Compound & Space group & Method & States at the Fermi level per eV per atom of its element (Ni 3d) & States at the Fermi level per eV per atom of its element (Ga 4s) & States at the Fermi level per eV per atom of its element (Ga 4p) & States at the Fermi level per eV per atom of its element (Al 3p) \\
\hline
tetragonal intermetallic Ni$_{9}$GaAl$_{2}$ & No. 123 & r2SCAN meta-GGA & 0.55 & 0.10 & 0.13 & 0.13 \\